compound & space group & functional & remark & result \\
\hline
Cu2MnSnS4 & Fmm2 & DFT (PBE) & - & cell volume V (Z = 4) 661.3 Å³ \\
Hf4CN2 & Cccm & DFT (PBEsol) & - & unit-cell volume (28 atoms) 371.3 Å³; volume per atom 13.26 Å³ \\
VO$_2$ & #29 & PBE+U & - & cell volume (Z = 4) 120.8 Å³ \\
AuGaS$_2$ & #122 & DFT (PBEsol) & doubtful: two programs disagree under PBEsol & cell volume V (16 atoms) 338.4 Å³; volume per atom 21.15 Å³ \\
ThCo5 & P6/mmm & PET-OMat-S (machine-learned potential) & - & volume of the conventional unit cell 83.82 Å³; number of formula units Z 1 \\
BaO$_6$Br$_2$ & #15 & hybrid DFT (HSE06) & - & unit cell volume 677.7 Å³; number of formula units Z 4 \\
PrFe4P12 & Im-3 & r²SCAN0 & - & volume of the unit cell (Z = 2) 466.1 Å³ \\
Ca$_2$LaLu & #99 & DFT (r2SCAN) & - & unit cell volume (Z = 1) 151.9 Å³ \\
Ba$_2$SH$_2$ & #164 & hybrid DFT (HSE06) & - & cell volume 128.4 Å³; number of formula units Z 1 \\
Au$_2$Ag$_7$Sn$_3$ & #38 & PET-OMAD-S (machine-learned potential) & - & unit-cell volume (Z = 2) 450.4 Å³ \\
Fe2PtPd & P4/mmm & DFT (PBE) & - & cell volume (4 atoms) 55.65 Å³ \\
Cs$_2$CoH$_7$ & #44 & DFT (r2SCAN) & - & unit cell volume (20 atoms) 353.8 Å³ \\
TiCo$_3$B$_2$ & #191 & HSE12s & doubtful: the cell isn't fully relaxed & volume of the conventional unit cell (Z = 1) 57.51 Å³ \\
WVO$_4$ & #44 & DFT (r2SCAN) & doubtful & unit cell volume (12 atoms) 214.1 Å³; volume per atom 17.84 Å³ \\
Ca$_4$SbAsO & #62 & r²SCAN+rVV10 & - & unit cell volume (Z = 4) 702.2 Å³ \\
LuSbO$_4$ & #119 & r²SCAN+rVV10 & - & conventional cell volume 170.8 Å³; number of atoms in the cell 12 \\
Lu$_3$O$_4$Br & #123 & DFT (PBEsol) & - & cell volume V (8 atoms) 127.2 Å³ \\
tetragonal YNbO$_4$ & - & SevenNet-l3i5 (machine-learned potential) & - & volume of the unit cell (Z = 4) 308.6 Å³ \\
chalcopyrite AgInS$_2$ & - & DFT (LDA) & - & unit-cell volume 375.9 Å³; number of formula units Z 4; volume per atom 23.50 Å³ \\
NbW$_4$Mo & #12 & vdW-DF2 & - & volume of the conventional unit cell (Z = 2) 207.8 Å³ \\
CrRu$_2$Pt$_3$ & #38 & DFT (PBEsol) & - & volume of the unit cell (Z = 2) 165.9 Å³ \\
W$_4$Mo & #166 & PET-OMAD-S (machine-learned potential) & - & unit-cell volume (hexagonal axes) 234.5 Å³; number of atoms in the cell 15; volume per atom 15.63 Å³ \\
HgSc8Cr8F48 & No. 216 & r²SCAN+U & - & cell volume 3874 Å³; number of atoms in the cell 260 \\
Sr$_2$Ga$_2$TaNbO$_{10}$ & #2 & DFT (PBEsol) & - & volume of the conventional unit cell 217.7 Å³; number of formula units Z 1; volume per atom 13.61 Å³ \\
Ba2ZnTeO6 & R-3m & r²SCAN+rVV10 & - & unit cell volume (hexagonal axes, Z = 6) 835.8 Å³ \\
Rb$_2$TaSbO$_6$ & #12 & DFT (r2SCAN) & - & cell volume (40 atoms) 665.6 Å³ \\
SrAg$_2$Zn$_4$ & #139 & DFT (r2SCAN) & - & conventional cell volume 255.5 Å³; number of atoms in the cell 14 \\
BaMg$_5$Sb$_4$ & #164 & r²SCAN+rVV10 & - & cell volume V 289.8 Å³; number of atoms in the cell 10; volume per atom 28.98 Å³ \\
Be2Al2CSeS2 & P-4m2 & DFT (r2SCAN) & - & unit cell volume (8 atoms) 123.5 Å³; volume per atom 15.44 Å³ \\
BaLuP$_2$O$_8$ & #164 & hybrid DFT (HSE06) & - & volume of the unit cell (Z = 1) 190.3 Å³; volume per atom 15.86 Å³ \\
La$_2$Sb$_2$O$_7$Cl$_2$ & #12 & DFT (r2SCAN) & - & conventional cell volume 394.2 Å³; number of formula units Z 2 \\
K$_3$CeY$_2$Se$_6$ & #12 & r²SCAN+rVV10 & - & cell volume V (Z = 2) 705.8 Å³; volume per atom 29.41 Å³ \\